Calculations on SnTe4Y4 in C2/m with MACE-MPA-0 (machine-learned potential) yield a unit cell volume (Z = 2) of 597.6 Å³.